Calculated properties

elpasolite Cs2LiLaBr6
functional: LDA
conventional cell volume (Z = 4): 1308 Å³

Ag2MgSnS3Se in Cm, #8
functional: LDA
conventional cell volume (16 atoms): 376.2 Å³

Hg3Br5Cl in Cmc21, #36
functional: r²SCAN+rVV10
conventional cell volume (Z = 4): 1113 Å³

SrLa2TiO6 in R-3
functional: r²SCAN
conventional cell volume (hexagonal axes): 441.7 Å³
number of atoms in the cell: 30

LaCu2Pt3 in Cmmm
functional: PBEsol
conventional cell volume: 203.5 Å³
number of atoms in the cell: 12

MgNi5 in Cmmm, #65
functional: MACE-MPA-0 (machine-learned potential)
conventional cell volume (12 atoms): 141.0 Å³

Ir2Co in C2/m, #12
functional: r²SCAN
conventional cell volume (Z = 4): 159.9 Å³

Heusler HfNi2Al
functional: r²SCAN
conventional cell volume: 219.6 Å³
number of atoms in the cell: 16
volume per atom: 13.73 Å³